Simulation summary

Crystal & Symmetry & System & Theory & Remark & Result \\
\hline
B1 KF(100)/monoclinic SrSiO3(11-1) interface & - & - & r2SCAN+rVV10 & - & separation work 0.431 J m-2; shortest film–substrate distance 2.38 Å; dipole-induced potential shift at the interface -1.34 eV \\
ordered Mo0.25W0.75O3 & Pm & biaxial ε∥ = +1.6%, (001) plane & PET-MAD-S 1.6 (machine-learned potential) & without LO-TO splitting & maximum zone-center phonon frequency (no LO-TO splitting) 987 1/cm \\
P-43m Cu3VS4(110) on F-43m ZnTe(110) & - & - & r2SCAN+rVV10 & - & shortest film–substrate distance 2.37 Å \\
LaPd4Si2 & P42/mnm & - & r²SCAN & - & crystallographic density Dx 8.65 g cm⁻³; energy above the lowest-energy combination of other phases 49 meV/atom; cohesive energy (E_coh) 5.06 eV/atom; total density of states (TDOS) at EF 0.50 per eV per atom \\
Cu6Au5Ge & Immm & - & r²SCAN & - & absorptive part of the interband relative permittivity at 3 eV 7.4; absorptive part of the interband relative permittivity at 5 eV 5.9 \\
Ag6PdF12 & R-3 & - & r²SCAN & - & bulk modulus K 66 GPa \\
Nb2CrRh9 & P4/mmm & - & r²SCAN & - & formation energy from the elements -0.41 eV/atom \\
CoSO4 (cobalt sulfate) & I-4 & - & r2SCAN+U & - & electric field gradient Vzz at Co 2.42 ×10²¹ V/m²; quadrupole asymmetry parameter for cobalt 0.00; magnitude of the Co quadrupole coupling constant 24.6 MHz; highest Co NQR frequency 5.27 MHz; electric field gradient Vzz at S -0.37 ×10²¹ V/m²; quadrupole asymmetry parameter for sulfur 0.00 \\